{"compound": "Cu4 O4 S1 Se1", "space_group": "No. 82", "method": "r2SCAN+rVV10", "unit-cell volume [Å³]": 297.2, "number of atoms in the cell": 20}
{"compound": "Cs2PtC2", "space_group": "P-3m1", "method": "r²SCAN", "cell volume (Z = 1) [Å³]": 146.3}